Calculations on BaBe2N2 in I4/mcm (temperature: 300, mass of: Ba, mass: 12.0) with Boltzmann equation in r²SCAN, with Ba's mass set to 12 yield a directionally averaged κL at 300 K from the r2SCAN phonon BTE with one element's mass altered of 16.96 W m⁻¹ K⁻¹, a lattice thermal conductivity along the most conductive direction at 300 K (BTE, r2SCAN, atomic mass of one element changed) of 21.71 W m⁻¹ K⁻¹, a minimum over directions of the lattice thermal conductivity κl at 300 K from r2SCAN Boltzmann transport with mass substitution on one element of 7.48 W m⁻¹ K⁻¹, a r2SCAN-BTE phonon thermal conductivity anisotropy factor (highest/lowest direction) at 300 K after changing the atomic mass of one element of 2.90, an isotopically pure average lattice thermal conductivity at 300 K (r2SCAN, BTE, one element's mass changed) of 16.99 W m⁻¹ K⁻¹ and a r²SCAN BTE mode-averaged phonon linewidth normalized by frequency at 300 K with mass substitution on one element of 1.54 %.